{"compound": "NiAg2GeS4", "space_group": "P1", "method": "r2SCAN", "average Ag vibrational frequency ω_av [cm-1]": 70, "average Ni vibrational frequency ω_av [cm-1]": 168, "average Ge vibrational frequency ω_av [cm-1]": 200, "average S vibrational frequency ω_av [cm-1]": 255}
{"compound": "AlGeBr5", "space_group": "Cc", "method": "r2SCAN+rVV10", "effective mass of electrons [m₀]": 0.88}
{"compound": "AuNiLa2", "space_group": "P2_1/m", "method": "r2SCAN", "partial DOS of La 5d states at E_F per eV and La atom": 0.98, "partial DOS of La 4f states at E_F per eV and La atom": 0.095, "partial DOS of Ni 3d states at E_F per eV and Ni atom": 0.24, "partial DOS of Au 5d states at E_F per eV and Au atom": 0.052}
{"compound": "AgCaSeCl", "space_group": "R-3m", "method": "r2SCAN+D3(BJ)", "wavenumber of the lowest-lying optical phonon at the Brillouin zone centre (negative if imaginary) [cm-1]": 49.89}
{"compound": "Al3BeMn7CrB8", "space_group": "Pmm2", "method": "r2SCAN", "volumetric mass density [g cm⁻³]": 5.45, "crystal binding energy relative to isolated atoms [eV per atom]": 4.86, "electronic density of states at the Fermi level N(E_F) [per eV per atom]": 0.396}
{"compound": "CaZn4Sn3", "space_group": "P4/mmm", "method": "r2SCAN", "ρ × λ (worst axis) [×10⁻¹⁶ Ω m²]": 27.6}
{"compound": "Sn3Ni4Y2", "space_group": "Cmce", "method": "r2SCAN", "partial DOS of Y 4d states at E_F per eV and Y atom": 0.55, "partial DOS of Ni 3d states at E_F per eV and Ni atom": 0.46, "partial DOS of Sn 5s states at E_F per eV and Sn atom": 0.041, "partial DOS of Sn 5p states at E_F per eV and Sn atom": 0.27}
{"compound": "GdKO2", "space_group": "R-3m", "method": "r2SCAN", "K 3p orbital occupancy per atom": 6.0, "occupied K 3p band centre relative to the VBM [eV]": -12.41, "Gd 5d orbital occupancy per atom": 1.2, "occupied Gd 5d band centre relative to the VBM [eV]": -1.75, "Gd 4f orbital occupancy per atom": 7.1, "occupied Gd 4f band centre relative to the VBM [eV]": -1.99}
{"compound": "Ag3RuBr8", "space_group": "C222", "method": "r2SCAN+rVV10", "first-neighbor distance r(Ru–Br) [Å]": 2.48, "first-neighbor distance r(Ag–Br) [Å]": 2.65}
{"compound": "double perovskite InBa2SbO6", "method": "HSE06, with r2SCAN's spin-orbit correction", "computed energy gap of the photodiode's absorbing layer [eV]": 2.62}
{"compound": "PdIrZr2", "space_group": "Amm2", "method": "r2SCAN", "volume [A^3/atom]": 18.6}
{"compound": "SnCu2BaS4", "space_group": "P3_121", "system": "mobile holes (h⁺)", "method": "r2SCAN with spin–orbit coupling", "remark": "The undoped crystal's own electrons and holes change the coefficient by 10 μV/K or more up to 10¹⁹ per cm³ at 900 K, and the second set's often at heavier doping and lower temperature too. Those values, of which some even have their sign reversed, hang on the gap, and on giving electrons and holes the same relaxation time. r2SCAN usually makes a gap too narrow. HSE06 gives these bands a gap of 1.60 eV", "maximum power factor per unit relaxation time (PF/τ) at 300 K [×10¹⁰ W/(m K² s)]": 4.7, "maximum power factor per unit relaxation time (PF/τ) at 600 K [×10¹⁰ W/(m K² s)]": 12, "maximum power factor per unit relaxation time (PF/τ) at 900 K [×10¹⁰ W/(m K² s)]": 17}
{"compound": "TiCu2", "space_group": "Fd-3m", "system": "Pd substituting for Cu, 1 in 16", "method": "HSE06", "density of states within about 0.4 eV of the Fermi energy [states/eV per atom]": 0.450, "spin polarization ratio near the Fermi energy [%]": 9.12, "net spin magnetization integrated over the cell [μ_B]": 18.98, "maximum spin magnetic moment on a single atom [μ_B]": 1.686}
{"compound": "C6H7ClINO4", "space_group": "P-1", "method": "r2SCAN+rVV10", "distance to the convex hull [meV per atom]": 599, "crystal binding energy relative to isolated atoms [eV per atom]": 4.19, "volumetric mass density [g cm⁻³]": 2.36, "heat of formation with spin-orbit effects included [eV per atom]": -0.113}
{"compound": "cubic Y3Al5O12(100) covered by rock-salt GdSb(100)", "method": "r2SCAN+rVV10 with HSE06 band edges", "remark": "this method failed a lab check: a barrier's change between two metals on one substrate; 4f levels left out", "Schottky barrier to the conduction band [eV]": 1.84, "Schottky barrier to the valence band [eV]": 4.41}
{"compound": "zinc-blende GaAs", "system": "migration of the Ge interstitial, q = +2", "method": "RPA+ on HSE06's orbitals", "migration energy for three-dimensional diffusion [eV]": 1.36}